* Ba₇Ca₁₆CdBr₄₈ [P31m, trigonal]: r2SCAN0 unit cell volume 2642 Å³, number of atoms in the cell 72, volume per atom 36.69 Å³
* Ga₃P₂As [P3m1, trigonal]: GGA-PBE unit cell volume (6 atoms) 130.6 Å³, volume per atom 21.77 Å³
* Tb2Er3Ge4 [P21/c]: r²SCAN unit-cell volume 423.9 Å³, number of formula units Z 2
* calcium acetylide [I4/mmm, tetragonal]: LAK cell volume V (6 atoms) 96.90 Å³, volume per atom 16.15 Å³